Calculated properties

formula & symmetry & system & theory & n (film, λ = 193 nm) & extinction coefficient κ of the film at a wavelength of 193 nm \\
\hline
Cu3Mo2O9 & Pnma & gap: own, wavelength: 193, period: 100, width: 30, height: 150 & r2SCAN+U, with independent particles & 2.09 & 1.00 \\
Bi2SiO5 & Cmc21 & gap: G0W0, wavelength: 193, period: 100, width: 30, height: 150 & r2SCAN+rVV10 with the gap of G0W0@r2SCAN, with independent particles & 3.22 & 0.72 \\